{"compound": "ThRh3(100) [Pm-3m]/GeO2(100) [P4_2/mnm] stack", "method": "r2SCAN+rVV10", "remark": "this method failed a lab check: work of separation", "work of separation [J/m2]": 1.86}
{"compound": "CoAl(110)–Ta-terminated tungsten carbide-structured TaN(10−12) interface", "method": "r2SCAN+rVV10", "work of separation [J/m2]": 3.75, "adhesion energy W_ad (capped at twice the metal's surface energy) [J/m2]": 3.75, "wetting angle [deg]": 66, "interfacial separation [Å]": 2.03}
{"compound": "LiTa3O8(110) [C2/c]/Sr2SnS4(010) [Ama2] stack", "method": "r2SCAN+rVV10", "work of separation [J/m2]": 0.92, "d_min (film–substrate) [Å]": 2.36, "dipole-induced potential shift at the interface [eV]": 2.31}
{"compound": "GeO2(110) [P4_2/mnm]/AlNbO4(001) [C2/m] stack", "method": "r2SCAN+rVV10", "work of separation [J/m2]": 0.918, "d_min (film–substrate) [Å]": 1.85, "dipole-induced potential shift at the interface [eV]": 1.11}
{"compound": "I-42d CuBSe2(101) on Pmc21 AlGaN2(100) [wurtzite (11-20)]", "method": "r2SCAN+rVV10", "work of separation [J/m2]": 1.32, "d_min (film–substrate) [Å]": 1.93, "dipole-induced potential shift at the interface [eV]": 0.515}
{"compound": "Fm-3m BaO(100) on P21/c Ba2TiO4(001)", "method": "r2SCAN+rVV10", "work of separation [J/m2]": 0.616, "d_min (film–substrate) [Å]": 2.57, "dipole-induced potential shift at the interface [eV]": 0.198}
{"compound": "Sn(110) [I4_1/amd]/TiAlN2(110) [P4/mmm] [rock salt (100)] stack, fit 4", "method": "r2SCAN+rVV10", "work of separation [J/m2]": 1.05, "d_min (film–substrate) [Å]": 2.78, "interfacial contact potential [eV]": 1.96}
{"compound": "Th(111) [Fm-3m]/Ba2TiO4(010) [P2_1/c] stack", "method": "r2SCAN+rVV10", "remark": "this method failed a lab check: work of separation", "work of separation [J/m2]": 0.84}
{"compound": "P42/mnm SnO2(100) on Ia-3 Sc2O3(100)", "method": "r2SCAN+rVV10", "work of separation [J/m2]": 1.28, "d_min (film–substrate) [Å]": 1.97, "dipole-induced potential shift at the interface [eV]": 0.523}
{"compound": "Pd(111) [Fm-3m]/Hf3Ge2(110) [P4/mbm] stack", "method": "r2SCAN+rVV10", "work of separation [J/m2]": 4.84, "d_min (film–substrate) [Å]": 2.31, "interfacial contact potential [eV]": 0.854}
{"compound": "Fm-3m Cu(111) on I-42m Cu2CdSiTe4(001)", "method": "r2SCAN+rVV10", "remark": "this method failed a lab check: work of separation", "work of separation [J/m2]": 1.14}
{"compound": "Fm-3m Ir(111) on R-3m Sb2Te3(0001)", "method": "r2SCAN+rVV10", "remark": "this method failed a lab check: work of separation", "work of separation [J/m2]": 1.75}
{"compound": "WSe2(0001) [P6_3/mmc]/GeSe(100) [Pnma] stack", "method": "r2SCAN+rVV10", "work of separation [J/m2]": 0.383, "d_min (film–substrate) [Å]": 3.43, "dipole-induced potential shift at the interface [eV]": -0.0455}
{"compound": "Pnma LaInO3(001) on Pnnm RuSb2(010)", "method": "r2SCAN+rVV10", "work of separation [J/m2]": 1.06, "d_min (film–substrate) [Å]": 2.04, "dipole-induced potential shift at the interface [eV]": -0.75}
{"compound": "PrBr3(10-11) [P6_3/m]/Ba2SnO4(001) [I4/mmm] stack", "method": "r2SCAN+rVV10", "work of separation [J/m2]": 0.24, "d_min (film–substrate) [Å]": 3.25, "dipole-induced potential shift at the interface [eV]": 0.40}
{"compound": "K(100) [Im-3m]/GeF2(100) [P2_12_12_1] stack", "method": "r2SCAN+rVV10", "remark": "this method failed a lab check: work of separation", "work of separation [J/m2]": 1.91}
{"compound": "NdCd(100) [Pm-3m]/Ba2CaWO6(110) [I4/m] stack", "method": "r2SCAN+rVV10", "remark": "this method failed a lab check: work of separation", "work of separation [J/m2]": 2.00}
{"compound": "AgMg(110)–W2C(101) interface", "method": "r2SCAN+rVV10", "work of separation [J/m2]": 2.63, "adhesion energy W_ad (capped at twice the metal's surface energy) [J/m2]": 2.18, "wetting angle [deg]": 0, "interfacial separation [Å]": 2.07}
{"compound": "Ca3SnO(110) [Pm-3m]/KErTe2(10-14) [R-3m] stack", "method": "r2SCAN+rVV10", "work of separation [J/m2]": 0.574, "d_min (film–substrate) [Å]": 2.99, "dipole-induced potential shift at the interface [eV]": -0.637}
{"compound": "HgCdTe2(100) [P-4m2] [zincblende (110)]/Cu3TaTe4(110) [P-43m] stack", "method": "r2SCAN+rVV10", "work of separation [J/m2]": 0.515, "d_min (film–substrate) [Å]": 2.48, "dipole-induced potential shift at the interface [eV]": 0.247}
{"compound": "Mo(100) [Im-3m]/TiAlN2(001) [P4/mmm] [rock salt (100)] stack", "method": "r2SCAN+rVV10", "work of separation [J/m2]": 3.62, "d_min (film–substrate) [Å]": 2.28, "interfacial contact potential [eV]": 2.29}
{"compound": "P63mc GaN(11-20) on F-43m GaP(100)", "method": "r2SCAN+rVV10", "work of separation [J/m2]": 1.76, "d_min (film–substrate) [Å]": 1.93, "dipole-induced potential shift at the interface [eV]": 0.496}
{"compound": "Al(001)–corundum-structured Al2O3(11−20) interface", "method": "r2SCAN+rVV10", "remark": "this method failed a lab check: a work of adhesion's change between two substrates", "work of separation [J/m2]": 1.40, "adhesion energy W_ad (capped at twice the metal's surface energy) [J/m2]": 1.40, "wetting angle [deg]": 80, "measured": "Al on Al2O3: work of adhesion 0.95 J/m² (liquid metal, at metal's melting point)"}
{"compound": "I4/mmm BaO2(001) on Pn-3m SiC2N4(110)", "method": "r2SCAN+rVV10", "work of separation [J/m2]": 0.201, "d_min (film–substrate) [Å]": 2.83, "dipole-induced potential shift at the interface [eV]": 0.125}